Calculated properties

Formula, Symmetry, Functional, Result
Pt₂Te₃, "R-3m, No. 166", LDA, cell volume V (hexagonal axes) 698.6 Å³; number of atoms in the cell 30
Zr₄GaB, "P4/mcc, No. 124", LDA, cell volume 208.9 Å³; number of atoms in the cell 12
MgZnO₂, "P-6m2, No. 187", SCAN, conventional cell volume 44.29 Å³; number of formula units Z 1
2H-WSe₂, "P6₃/mmc, No. 194", LDA, cell volume 117.1 Å³; number of formula units Z 2
Zr₃Te₄Se₂, "Cm, No. 8", r2SCAN+rVV10, volume of the conventional unit cell (18 atoms) 528.7 Å³; volume per atom 29.37 Å³
La₂AgAl₃, "Cm, No. 8", r²SCAN, unit-cell volume 288.2 Å³; number of formula units Z 2
Zn₃Ga₂, "P-3m1, No. 164", HISS+SOC, cell volume (5 atoms) 89.06 Å³
ordered Mg₀.₃₇₅Cd₀.₆₂₅S, "R3m, No. 160", vdW-DF-cx, "unit cell volume (hexagonal axes, 48 atoms) 1178 Å³"
ordered SnS₀.₅Se₀.₅, "Amm2, No. 38", LDA, unit cell volume (8 atoms) 188.3 Å³
RaO, Fm-3m, HSE06, unit-cell volume 186.4 Å³; number of formula units Z 4
La₂S₂Te, "Immm, No. 71", PET-OMat-S (machine-learned potential), unit cell volume 362.0 Å³; number of atoms in the cell 10
GaN, -, optB86b-vdW, unit cell volume 46.36 Å³; number of atoms in the cell 4